Simulation summary

[DFT (PBEsol)] RuIr₃B [P3m1]: spin polarisation of the current, negative for the minority spin = 0.0 %
[r2SCAN+rVV10] NbWO3Cl4 [Cm]: spin polarisation of the current, negative for the minority spin = 100 %, root-mean-square Fermi velocity = 1.28 10⁵ m/s, lowest plasma frequency of any direction = 0.34 eV, resistivity times mean free path = 188.0 10⁻¹⁶ Ω m², resistivity times mean free path, along the best axis = 132.5 10⁻¹⁶ Ω m², resistivity times mean free path, along the worst axis = 280.8 10⁻¹⁶ Ω m²
[r2SCAN meta-GGA] SnP₃ [R3̄m]: spin polarisation of the current, negative for the minority spin = 0.0 %, lowest plasma frequency of any direction = 3.19 eV, highest plasma frequency of any direction = 4.50 eV, resistivity times mean free path = 27.3 10⁻¹⁶ Ω m², resistivity times mean free path, along the best axis = 19.6 10⁻¹⁶ Ω m², resistivity times mean free path, along the worst axis = 34.0 10⁻¹⁶ Ω m²
[r2SCAN+rVV10] ZrTaTe6 [P-1]: spin polarisation of the current, negative for the minority spin = 0.0 %, root-mean-square Fermi velocity = 9.34 10⁵ m/s, lowest plasma frequency of any direction = 1.19 eV, resistivity times mean free path = 28.7 10⁻¹⁶ Ω m², resistivity times mean free path, along the best axis = 12.3 10⁻¹⁶ Ω m², resistivity times mean free path, along the worst axis = 153.7 10⁻¹⁶ Ω m²
[r2SCAN+rVV10] LiCaSi2 [Pnma]: spin polarisation of the current, negative for the minority spin = 0.0 %, root-mean-square Fermi velocity = 4.33 10⁵ m/s, lowest plasma frequency of any direction = 2.12 eV, resistivity times mean free path = 27.0 10⁻¹⁶ Ω m², resistivity times mean free path, along the best axis = 15.9 10⁻¹⁶ Ω m², resistivity times mean free path, along the worst axis = 46.7 10⁻¹⁶ Ω m²
[r2SCAN meta-GGA] ZrVGa [Cmcm]: spin polarisation of the current, negative for the minority spin = 0.0 %
[DFT (PBE)] LiCu2Si [Fm-3m]: spin polarisation of the current, negative for the minority spin = 0.0 %
[r2SCAN meta-GGA] KZrS₂ [P6₃/mmc]: spin polarisation of the current, negative for the minority spin = 0.0 %, lowest plasma frequency of any direction = 1.04 eV, highest plasma frequency of any direction = 4.38 eV, resistivity times mean free path = 20.1 10⁻¹⁶ Ω m², resistivity times mean free path, along the best axis = 13.8 10⁻¹⁶ Ω m², resistivity times mean free path, along the worst axis = 234.8 10⁻¹⁶ Ω m²
[r2SCAN+rVV10] Rb2Mo3As3 [P-6m2]: spin polarisation of the current, negative for the minority spin = 0.0 %, Fermi velocity = 2.77 10⁵ m/s, lowest plasma frequency of any direction = 0.66 eV, resistivity times mean free path = 63.9 10⁻¹⁶ Ω m², resistivity times mean free path, along the best axis = 27.2 10⁻¹⁶ Ω m², resistivity times mean free path, along the worst axis = 195.1 10⁻¹⁶ Ω m²
[r2SCAN+rVV10] La₃NbSb₅ [P6₃/mcm]: spin polarisation of the current, negative for the minority spin = 0.0 %, root-mean-square Fermi velocity = 4.28 10⁵ m/s, lowest plasma frequency of any direction = 2.01 eV, resistivity times mean free path = 33.9 10⁻¹⁶ Ω m², resistivity times mean free path, along the best axis = 19.9 10⁻¹⁶ Ω m², resistivity times mean free path, along the worst axis = 52.3 10⁻¹⁶ Ω m²
[r2SCAN meta-GGA] SrCuSi [P63/mmc]: spin polarisation of the current, negative for the minority spin = 0.0 %
[r2SCAN+rVV10] HfTaHg₅Te [P4/nmm]: spin polarisation of the current, negative for the minority spin = 0.0 %, root-mean-square Fermi velocity = 5.23 10⁵ m/s, lowest plasma frequency of any direction = 1.15 eV, resistivity times mean free path = 30.8 10⁻¹⁶ Ω m², resistivity times mean free path, along the best axis = 22.4 10⁻¹⁶ Ω m², resistivity times mean free path, along the worst axis = 119.9 10⁻¹⁶ Ω m²